Calculated properties

r²SCAN gives Ca1 Ni3 Zn2 (Cmmm, #65) a net moment of 0.00 μB/atom.
GGA-PBE gives Cr2 O6 Si1 (P4₂/mnm, #136) a net moment of 0.00 μB/atom.
GGA-PBEsol predicts that Cd2 H1 Pd3 Ti1 (P4/mmm, #123) has a net moment of 0.00 μB/atom.
r²SCAN predicts that Li3 O4 Ta1 (P4/mmm, #123) has a net moment of 0.00 μB/atom.